Computed values

Within DFT (r2SCAN), Mg3BN3 [P4/mmm] (remark: By 300 K the gap moves by over half of itself, which is too much for a theory of second order) is found to have a band gap's slope at 300 K (by vibrations at a fixed lattice) of -0.55 meV/K, a band gap's zero point shift (by vibrations at a fixed lattice) of -407 meV and a band gap's shift at 300 K (by vibrations at a fixed lattice) of -482 meV.